Y3AgAu2 (space group P4/mmm) | r²SCAN | unscreened plasma energy of free electrons 5.12 eV | least unscreened plasma energy over polarisations 4.89 eV | lowest plasmon 11.82 eV | plasmonic quality −ε1/ε2 at 633 nm 0.71 | sunlight absorbed by an opaque piece 38 % | daylight through a 10 nm film 57 %
CsF(110)/RbErS2(10-14) interface, coincidence cell 2 | r²SCAN+rVV10 | work of separation 0.493 J/m² | shortest distance across 2.17 Å | interface dipole -1.90 eV